formula  symmetry  theory  remark  net moment per formula unit [μB]
monoclinic La2CuPtO6  P21/m  r2SCAN+U  -  0.00
rhombohedral Ni3Fe2TiO8  R-3m  r2SCAN  -  4.00
cubic Fe3CoSn4  Im-3m  OFR2  not the ground state  2.54
orthorhombic TaMnIrRh  Pmmm  HSEsol  doubtful: it relaxed to a cell whose proportions differ from the given one's by over 8%; another spin order may be lower  3.95